First-principles data

PtNiAl2 (space group P4/mmm) was studied in SevenNet-0 (machine-learned potential) (remark: doubtful: it relaxed to a cell whose proportions differ from the given one's by over 8%), where its formation enthalpy equals -0.81 eV per atom. Within MACE-MPA-0 (machine-learned potential), SnCoPd (space group No. 129) is found to have a formation enthalpy of -0.15 eV per atom. Mo2BP (space group P63/mmc) was studied in OFR2, where its formation enthalpy equals -0.42 eV per atom. Au2BaP2 (space group No. 11) was studied in PBEsol, where its formation enthalpy equals -0.56 eV per atom. Ag2NaBr2Cl (space group No. 36) was studied in r2SCAN+rVV10, where its formation enthalpy equals -0.89 eV per atom. Within r2SCAN+rVV10, Ta2NiSe5 (space group Cmcm) is found to have a formation enthalpy of -0.83 eV per atom. WSeS (space group P-3m1) was studied in r2SCAN+rVV10, where its formation enthalpy equals -0.75 eV per atom. LaB4 (space group No. 127) was studied in PBEsol, where its formation enthalpy equals -0.59 eV per atom. Within r2SCAN+rVV10, BaLaInSe4 (space group P21) is found to have a formation enthalpy of -1.76 eV per atom. RuMo2Se4 (space group P-1) was studied in r2SCAN, where its formation enthalpy equals -0.67 eV per atom. Re2O7 (space group No. 19) was studied in r2SCAN, where its formation enthalpy equals -1.64 eV per atom. As measured, it has a formation enthalpy of -1240.1 kJ/mol (298 K). Within r2SCAN, YPd2Sn2 (space group I4/mmm) is found to have a formation enthalpy of -0.70 eV per atom. Be2C3 (space group No. 58) was studied in HSE06, where its formation enthalpy equals 0.32 eV per atom. Within r2SCAN+U+rVV10, C2H6MnO6S (space group No. 70) is found to have a formation enthalpy of -1.05 eV per atom. Within PBEsol, ordered Nb2Se1.5S1.5 (space group No. 2) (superlattice period 2 + 2) is found to have a formation enthalpy of -1.07 eV per atom. Zn6Sb (space group No. 123) was studied in r2SCAN, where its formation enthalpy equals 0.07 eV per atom. Within r2SCAN0, ZrThO4 (space group No. 13) is found to have a formation enthalpy of -4.02 eV per atom. La2SbN (space group P4/nmm) was studied in r2SCAN+rVV10, where its formation enthalpy equals -1.61 eV per atom. La2Ga2Al5 (space group P4/mmm) was studied in r2SCAN, where its formation enthalpy equals -0.43 eV per atom. Ba12Ag6In (space group Im-3) was studied in r2SCAN, where its formation enthalpy equals -0.22 eV per atom. Within r2SCAN+rVV10, Cu2SiSe3 (space group Imm2) is found to have a formation enthalpy of -0.34 eV per atom. NiAuS2 (space group No. 15) was studied in MACE-MPA-0 (machine-learned potential), where its formation enthalpy equals -0.19 eV per atom. PtCeSi (space group No. 109) was studied in TM, where its formation enthalpy equals -1.07 eV per atom. Within AM05, CsRbIn2I6 (space group Cm) (remark: doubtful: it includes the strain energy of another functional's geometry) is found to have a formation enthalpy of -1.01 eV per atom. Zr7ThLa6N14 (space group No. 148) was studied in r2SCAN, where its formation enthalpy equals -1.76 eV per atom. Within r2SCAN+U, a configurationally random alloy of Ni0.875Zn0.125O (space group No. 225) is found to have a formation enthalpy of -1.28 eV per atom. Within GAM, NbV3N4 (space group No. 25) (remark: doubtful: it includes the strain energy of another functional's geometry) is found to have a formation enthalpy of -0.47 eV per atom. Ga2Ir2Y3 (space group No. 57) was studied in r2SCAN, where its formation enthalpy equals -0.91 eV per atom. Within r2SCAN+rVV10, a configurationally random alloy of Cu0.25Ag0.75AlTe2 (space group No. 122) is found to have a formation enthalpy of -0.39 eV per atom. Within HSEsol, chalcopyrite InCuTe2 is found to have a formation enthalpy of -0.40 eV per atom. When it is measured, the formation enthalpy is -107.1 kJ/mol. ZnCu2La3 (space group No. 123) was studied in r2SCAN, where its formation enthalpy equals -0.18 eV per atom. Within r2SCAN, AuF (space group Cmcm) is found to have a formation enthalpy of -0.68 eV per atom.